Task: estimate the DFT (r2SCAN) result for rhombohedral As2Se3 in No. 166 (temperature: 600, doping: 20).
Answer: conductivity effective mass at an electron concentration of 10²⁰ cm⁻³ and 600 K 0.26 m₀, Fermi surface complexity factor at 600 K for an electron concentration of 10²⁰ cm⁻³ 4.7, n-type PF_max (best axis, 600 K, τ = 10 fs) 56.7 μW/(cm K²), thermoelectric power factor (PF) anisotropy ratio, best/worst axis, with electron doping optimized for the best axis (T = 600 K) 2.2, p-type Fermi surface complexity factor Nv*K* at 10²⁰ cm⁻³ and 600 K 7.8 and p-type PF_best/PF_worst at 600 K and the optimal doping for the best axis 1.3